{"formula": "Ca₂Pd₆SiB", "sg": "R3̄m, rhombohedral", "xc": "DFT-r2SCAN", "bare conduction-electron plasma energy Ep [eV]": 3.78, "lowest of the three principal unscreened plasma energies [eV]": 3.19, "ħω of the lowest plasmon [eV]": 8.10, "solar absorptivity of the opaque material [%]": 42, "VLT (10 nm film) [%]": 27, "hyperbolic window width [eV]": 0.00}
{"formula": "IrSi₃P₂", "sg": "P1, triclinic", "xc": "DFT-r2SCAN", "phonon frequency ω of the mode with the highest Raman intensity [cm-1]": 151, "percentage contribution of the strongest mode to the total integrated Raman intensity": 34, "scattering efficiency of the strongest Raman line [×10⁻⁹ per cm per sr]": 13000, "combined scattering efficiency of all Raman-active modes [×10⁻⁹ per cm per sr]": 37000, "average high-frequency dielectric constant ε∞": 15.28}
{"formula": "Sr₂Mn(OH)₆", "sg": "P2₁/c, monoclinic", "xc": "r2SCAN+U", "single-axis rms displacement u_rms (Sr, 0 K) [Å]": 0.044, "single-axis rms displacement u_rms (Mn, 0 K) [Å]": 0.046, "single-axis rms displacement u_rms (O, 0 K) [Å]": 0.068, "single-axis rms displacement u_rms (H, 0 K) [Å]": 0.140}
{"formula": "Li₆Ho(BO₃)₃", "sg": "P2₁/c, monoclinic", "case": "Be-for-B substitution, site 4e at 0.41 0.64 0.34", "xc": "DFT-HSE06", "remark": "4f levels left out", "trap level Et − Ev (+/0) [eV]": 0.81, "trap depth Ec − Et (+/0) [eV]": 5.78, "trap level Et − Ev (0/-) [eV]": 1.06, "trap depth Ec − Et (0/-) [eV]": 5.52}